r2SCAN gives Pd$_{2}$Y$_{3}$Ge$_{4}$ (C2/m, No. 12) an energy above hull (E$_{hull}$) of 20 meV atom⁻¹, a cohesive energy (E$_{coh}$) of 4.94 eV/atom, a density of states at the Fermi level of 0.44 per eV per atom, a bare Sommerfeld coefficient of 9.45 mJ/(mol K²) and a mass density of 6.88 g/cm^3.